According to r²SCAN, SrZnBeN2 (#69) has a conventional cell volume of 550.8 Å³ and a number of formula units Z of 8.
At the GGA-PBEsol level, GaAlO3 (#161) shows a conventional cell volume (hexagonal axes, 30 atoms) of 273.4 Å³.
According to MACE-MPA-0+D3(BJ) (machine-learned potential), LaBiOSe2 (P4/nmm) has a conventional cell volume of 240.4 Å³, a number of formula units Z of 2 and a volume per atom of 24.04 Å³.
At the GGA-PBEsol level, SrCaMgAl7 (#115) shows a conventional cell volume (Z = 2) of 437.6 Å³.
At the r²SCAN level, InBNAs (#160) shows a conventional cell volume (hexagonal axes, Z = 6) of 358.0 Å³.
At the AM05 level, RhIn2 (Fm-3m) shows a conventional cell volume (Z = 4) of 248.5 Å³.
At the GGA-PBE level, zinc-blende AlAs (F-43m) shows a conventional cell volume of 188.4 Å³, a number of atoms in the cell of 8 and a volume per atom of 23.55 Å³.
According to PBE+D3, Hg3S2Te (#5) has a conventional cell volume (Z = 2) of 321.5 Å³.
At the r²SCAN level, cubic CaZrO3 (Pm-3m) shows a conventional cell volume of 69.52 Å³ and a number of atoms in the cell of 5.
According to BLYP, RuCu2 (#164) has a conventional cell volume (3 atoms) of 40.23 Å³ and a volume per atom of 13.41 Å³.
At the r²SCAN level, AlB2 (P6/mmm) shows a conventional cell volume (3 atoms) of 25.29 Å³ and a volume per atom of 8.430 Å³.
According to PET-MAD-S 1.6 (machine-learned potential), BeHg3S4 (#215) has a conventional cell volume (Z = 1) of 180.4 Å³.
According to PET-OMat-S (machine-learned potential), KNaCd2BiSb (#8) has a conventional cell volume of 383.6 Å³ and a number of atoms in the cell of 12.
At the PET-OMAD-S (machine-learned potential) level, La2PdAl6 (#164) shows a conventional cell volume of 178.6 Å³ and a number of atoms in the cell of 9.
According to LDA, CsS (#187) has a conventional cell volume of 137.2 Å³ and a number of atoms in the cell of 4.
According to GGA-PBE, CdSnSb2 (R3m) has a conventional cell volume (hexagonal axes) of 435.9 Å³, a number of formula units Z of 3 and a volume per atom of 36.33 Å³.
According to GGA-PBE, TiAgGa2 (P4/mmm) has a conventional cell volume of 65.61 Å³ and a number of formula units Z of 1.
At the r2SCAN+rVV10 level, Rb3CuHg2Cl9 (#164) shows a conventional cell volume of 396.9 Å³ and a number of atoms in the cell of 15.
According to GGA-PBEsol, LaAgCu (C2/m) has a conventional cell volume (12 atoms) of 252.7 Å³ and a volume per atom of 21.06 Å³.
At the r²SCAN level, RhAl (#198) shows a conventional cell volume of 109.8 Å³ and a number of formula units Z of 4.
According to GGA-PBEsol, LiW2O6 (#225) has a conventional cell volume (Z = 4) of 450.7 Å³.
According to r2SCAN+D3(BJ), NbMoWSSe5 (#8) has a conventional cell volume (18 atoms) of 368.2 Å³ and a volume per atom of 20.46 Å³.
At the r²SCAN level, Mn2Ir5GaB2 (#127) shows a conventional cell volume (20 atoms) of 254.8 Å³ and a volume per atom of 12.74 Å³.
According to GGA-PBEsol, V2WHfN4 (#156) has a conventional cell volume (Z = 2) of 154.0 Å³.
At the r²SCAN level, Sc3S4 (I4/mmm) shows a conventional cell volume (14 atoms) of 275.5 Å³ and a volume per atom of 19.68 Å³.
According to GGA-PBEsol, orthorhombic perovskite BaTiO3 has a conventional cell volume of 128.5 Å³, a number of formula units Z of 2 and a volume per atom of 12.85 Å³.
At the LDA level, Fe2Pt5Ni2Si (#123) (remark: doubtful) shows a conventional cell volume (10 atoms) of 129.8 Å³.
At the GGA-PBEsol level, HfZr2Ru3Fe3Si3 (#44) shows a conventional cell volume of 326.1 Å³ and a number of formula units Z of 2.
At the r2SCAN+rVV10 level, Tl2Sn2S5 (#15) shows a conventional cell volume (Z = 4) of 934.6 Å³.
At the r²SCAN level, NbSe2 (#88) shows a conventional cell volume (Z = 32) of 2280 Å³.
At the r²SCAN level, gamma TiAl shows a conventional cell volume of 32.12 Å³ and a number of atoms in the cell of 2.
According to PET-OMAD-S (machine-learned potential), Li2Au5 (#12) has a conventional cell volume (Z = 2) of 222.7 Å³.